## Bi3 Ni1 Rh4 Sr2 (#115), on the lattice of Sr2Rh4NiSb3
PBEsol+DMFT results
γ: 24.66 mJ/(mol K²)

## Al1 Ba1 Co1 Zn1 (#160), +1.5% biaxial strain in the (11-20) plane
PBEsol+DMFT results
γ: 9.832 mJ/(mol K²)

## Ir5Pd (P4/mmm)
PBEsol+DMFT results
γ: 14.610 mJ/(mol K²)

## Al1 C2 Cr2 Ti1 (#194), at 5 GPa
PBEsol+DMFT results
γ: 15.288 mJ/(mol K²)

## B19 MoIr (#51)
PBEsol+DMFT results
γ: 3.368 mJ/(mol K²)

## Ca1 N1 Ni1 (#131)
PBEsol+DMFT results
γ: 4.869 mJ/(mol K²)

## Mn4 Ni5 (#139)
PBEsol+DMFT results
remark: not the ground state
γ: 43.929 mJ/(mol K²)

## O6 Pb1 Ru2 (#162)
PBEsol+DMFT results
γ: 15.975 mJ/(mol K²)

## Ag1 Ir1 O6 Pd2 (#146), on the lattice of IrNi2AgO6
PBEsol+DMFT results
γ: 16.97 mJ/(mol K²)

## Y3PdAg2 (P4/mmm), at 1.5 GPa
PBEsol+DMFT results
γ: 11.310 mJ/(mol K²)

## Ni2 Sc1 Zn1 (110) (#123), 4.4 Å film
PBEsol+DMFT results
γ: 7.080 mJ/(mol K²)

## Hf1 Mo2 N4 V1 (#156), -0.5% biaxial strain in the (0001) plane
PBEsol+DMFT results
γ: 15.328 mJ/(mol K²)

## As1 La1 Ni1 (#194)
PBEsol+DMFT results
γ: 3.351 mJ/(mol K²)

## B4 V1 Zr1 (#71)
PBEsol+DMFT results
γ: 6.738 mJ/(mol K²)

## Fe1 Sc1 Si1 (100) (#129), 9.7 Å film
PBEsol+DMFT results
γ: 14.967 mJ/(mol K²)

## Rh1 S2 Te1 (#12)
PBEsol+DMFT results
γ: 2.764 mJ/(mol K²)

## Fe1 Ir1 V6 (#200)
PBEsol+DMFT results
γ: 16.016 mJ/(mol K²)

## Cu1 O1 Pd3 (#221)
PBEsol+DMFT results
γ: 11.630 mJ/(mol K²)

## Ir5 Ru1 (110) (#123), 3.8 Å film
PBEsol+DMFT results
γ: 25.338 mJ/(mol K²)

## YNi2B2C (I4/mmm)
PBEsol+DMFT results
γ: 8.070 mJ/(mol K²)
experiment: Sommerfeld coefficient 19.74 mJ/(mol K²) (single crystal, normal state, from 8 T data at 3.5-20 K, heat-pulse thermal relaxation calorimetry)

## Mg1 Ni3 (0001) (#194), 8.2 Å film
PBEsol+DMFT results
γ: 54.24 mJ/(mol K²)

## In2 Ni1 Pd1 (#225)
PBEsol+DMFT results
γ: 4.264 mJ/(mol K²)

## BiVSe4 (C2/m)
PBEsol+DMFT results
γ: 10.470 mJ/(mol K²)

## Mg3 Ni2 Sr1 (#191)
PBEsol+DMFT results
γ: 7.680 mJ/(mol K²)